According to DFT (r2SCAN), Pt2NiGe [I4/mmm] has a cell volume of 110.7 Å³ and a number of formula units Z of 2.
According to SevenNet-l3i5+D3(BJ) (machine-learned potential), BaAl2ZrO6 [R32] has a volume of the unit cell (hexagonal axes, Z = 3) of 326.5 Å³ and a volume per atom of 10.88 Å³.
According to rev-vdW-DF2, O₂SnSr [P2₁/m, #11] (remark: doubtful) has a unit cell volume of 160.8 Å³ and a number of formula units Z of 2.
At the PET-OMat-S (machine-learned potential) level, BiSc₄Se₃ [Pmmm, #47] shows a unit cell volume of 178.9 Å³ and a number of formula units Z of 1.
According to r2SCAN+rVV10, CrSi2-type tantalum digermanide has a unit-cell volume of 143.0 Å³, a number of atoms in the cell of 9 and a volume per atom of 15.89 Å³.
At the r2SCANh level, Ba₄BiBrO₂ [P4mm, #99] shows a unit cell volume of 259.4 Å³ and a number of atoms in the cell of 8.
At the DFT (r2SCAN) level, Pd₂Tl₃ [P3̄m1, #164] shows a unit cell volume of 111.2 Å³, a number of formula units Z of 1 and a volume per atom of 22.23 Å³.
According to DFT (PBEsol), gallium nitride (GaN) has a conventional cell volume of 45.49 Å³ and a number of atoms in the cell of 4.
At the LAK level, α′-Ag₃In [Pm3̄m, #221] shows a volume of the unit cell of 82.08 Å³ and a number of formula units Z of 1.
According to DFT-LDA, CaCu3B2 [P6/mmm] has a unit cell volume (6 atoms) of 67.79 Å³.
According to r2SCAN+D3(BJ)-ATM, V2Al [Cmcm] has a unit cell volume of 164.2 Å³ and a number of atoms in the cell of 12.
According to mBEEF, magnesium hexafluorostannate (MgSnF₆) [Fm3̄m, #225] has a unit cell volume of 489.5 Å³ and a number of atoms in the cell of 32.
At the DFT (r2SCAN) level, LiSc2O3 [I4/mmm] shows a unit cell volume of 123.0 Å³, a number of formula units Z of 2 and a volume per atom of 10.25 Å³.
At the SevenNet-l3i5 (machine-learned potential) level, Ni3Sn4 [C2/m] shows a volume of the unit cell of 255.2 Å³ and a number of formula units Z of 2.
At the DFT-LDA level, Cd₂MgS₂Te [Imm2, #44] shows a volume of the unit cell of 313.1 Å³, a number of formula units Z of 2 and a volume per atom of 26.10 Å³.
At the hybrid DFT (HSE06) level, BaCd₂Cs₂O₄ [C2/m, #12] shows a volume of the conventional unit cell (18 atoms) of 409.7 Å³.